- Hf5CN4 (space group R-3m), (10-11) surface, a half-occupied layer of Hf termination above N, Hf, N, Hf and C: DFT (r2SCAN) perpendicular relaxation of the outermost hafnium atoms away from the slab's central plane -0.23 Å
- PdRhMgSb (space group F-43m): DFT (r2SCAN) density of states at the Fermi level with spin-orbit coupling 0.61 per eV per atom
- amorphous 83.5Al2O3-16.5SiO2 (mol%): r2SCAN+rVV10 (remark: a learned potential made the glass) dens. 3.17 g cm⁻³
- Al4GaN5 (space group Cm), neutral vacant Al site (VAl) (site 3 of 4), 50-atom cell, from the pure elements: hybrid DFT (HSE06) (remark: doubtful: it includes the strain energy of another functional's geometry) formation energy 9.70 eV
- KTe (space group Pbam), on the lattice of RbTe: hybrid DFT (HSE06) calculated minimum direct band gap 1.555 eV
- Ir2Ce3B2N3 (space group I4/mmm): DFT (r2SCAN) wavelength of the dip in reflectivity 530 nm, reflectivity at the dip 36 %
- ZrLuSb (space group I4/mmm): DFT (r2SCAN) bulk modulus B 86 GPa
- amorphous 94.2SiO2-5.8Al2O3 (mol%): r2SCAN+rVV10 (remark: a learned potential made the glass) mass density ρm 2.277 g cm⁻³, Young's modulus 71.179 GPa, mean coordination of the cations 4.005, mean bond length ⟨d⟩ 1.634 Å, formation energy per atom -2.984 eV/atom
- In3AgSr (space group I4mm): DFT (r2SCAN) ε′(633 nm) -5.6, imaginary part of the dielectric function at 633 nm 17
- Pd3CoS (space group R-3c): DFT (PBEsol) modulus of rigidity (G) 51 GPa, Young's modulus 141 GPa
- LiFePb2O6 (space group R3), neutral Pb-on-Fe antisite, 40-atom cell: DFT (PBEsol) DOS near EF (about ±0.4 eV) 0.253 states/eV per atom, spin polarisation near the Fermi level -51.30 %, net spin magnetisation per cell 3.507 Bohr magnetons, maximum site-projected spin moment 1.262 Bohr magnetons
- P-4m2 Ga2AsP(112) [zincblende (110)] on P-4m2 InGaP2(112) [zincblende (110)], fit 2: r2SCAN+rVV10 ideal work of separation 1.86 J m-2, minimum atom–atom separation across the interface 2.35 Å, interface dipole 0.07 eV
- NiTi2 (space group Fd-3m): HSE12s DOS near EF (about ±0.4 eV) 0.460 states/eV per atom
- Sr2ScGaS5 (space group Cmc21), at 600 K: DFT (r2SCAN) median MFP of heat-carrying phonons 9.4 nm, median group velocity of heat-carrying phonons 2.5 km/s, median heat-carrier lifetime 4.1 ps
- Ga2CaCl8 (space group C2/m): r2SCAN+rVV10 C46 -1.1 GPa
- Cr2AgS4 (space group Fd-3m): DFT (r2SCAN) vibrational free energy F_vib at T = 50 K 40 meV/atom, vibrational free energy F_vib at T = 100 K 38 meV/atom, vibrational free energy F_vib at T = 200 K 23 meV/atom, vibrational free energy F_vib at T = 298 K -1 meV/atom, vibrational free energy F_vib at T = 600 K -117 meV/atom, vibrational free energy F_vib at T = 1000 K -330 meV/atom
- MoWSi4 (space group P4/mmm): r2SCAN+SOC volume 13.4 Å3/atom
- Rb3KCdCl6 (space group R-3c): r2SCAN+rVV10 shifted to the HSE06 gap refractive index perpendicular to the c axis at 589 nm 1.65, refractive index along the c axis at 589 nm 1.66
- SrRb2P2O7 (space group C2/c): DFT (r2SCAN) C11 90.5 GPa, C12 27.8 GPa, C13 33.1 GPa, C22 87.6 GPa, C23 23.1 GPa, C33 72.5 GPa
- Mg2GeTe2Se2 (space group C2): hybrid DFT (HSE06) calculated minimum direct band gap 1.52 eV, calculated band gap in the presence of spin-orbit coupling 1.44 eV
- Ca2GeSiN4 (space group I-4), vacant Ge site (VGe): r2SCAN with HSE06 band edges (remark: further charges may be stable) unpaired-spin count for q = +4 0.00, unpaired-spin count for q = +2 0.00, unpaired-spin count for q = -3 1, unpaired-spin count for q = -4 0.00
- RuPuAsH2 (space group Cmcm): DFT (r2SCAN) enthalpy of formation -0.63 eV/atom
- Sn3Rh4ScLa2 (space group P-4m2): DFT (r2SCAN) g(EF) 0.67 per eV per atom
- OsRuFe2P8 (space group C2/m): WC (remark: doubtful) orientationally averaged effective hole mass (harmonic average) 0.639 m_0
- SnAuNa4 (space group Fmmm): DFT (r2SCAN) imaginary part of the interband dielectric function at 0.5 eV 45, imaginary part of the interband dielectric function at 0.75 eV 21, imaginary part of the interband dielectric function at 1 eV 12, imaginary part of the interband dielectric function at 1.25 eV 11, imaginary part of the interband dielectric function at 1.5 eV 11, imaginary part of the interband dielectric function at 2 eV 11
- Zn2Au4LaMg (space group R-3m): DFT (r2SCAN) a 4.477 Å, unit cell dimension c 26.99 Å
- ZrHfO4 (space group Pc), Sr-Sr pair (SrHf–SrHf), an ordered alloy: hybrid DFT (HSE06) (remark: Sr_Hf–Sr_Hf(-4) can rearrange into a lower defect) E(4−/2−) - E_VBM 1.67 eV, E_CBM - E(4−/2−) 3.91 eV
- TiO2-II (space group Pbcn), Si on Ti's site, in the growth that favours it most: r2SCAN with HSE06 band edges E_form at the VBM (q = +2) -0.13 eV, E_form at the VBM (q = +1) 0.28 eV, E_form at the VBM (q = 0) 1.04 eV
- CuLa2Ca (space group P4/mmm): DFT (r2SCAN) ħω_p 3.10 eV, r.m.s. Fermi speed 3.64 ×10⁵ m/s, resistivity–mean free path product (ρλ) 20.5 ×10⁻¹⁶ Ω m², ħω_p,min 2.56 eV, largest intraband plasma frequency 3.33 eV, resistivity scaling figure of merit ρλ for the best axis 18.4 ×10⁻¹⁶ Ω m²
- Ir3Rb2CsS6 (space group Cm), -1% biaxial strain in the (001) plane: DFT (PBEsol) calculated minimum direct band gap 1.325 eV
- ErPSe4 (space group P-1): r2SCAN+rVV10 avg. Bader vol. (Er) 15.8 Å^3, avg. Bader vol. (P) 14.5 Å^3, avg. Bader vol. (Se) 32.2 Å^3
- BiGa2S4 (space group P4/nnc), P on S's site: r2SCAN with HSE06 band edges E(−/0) - E_VBM 0.91 eV, E_CBM - E(−/0) 2.39 eV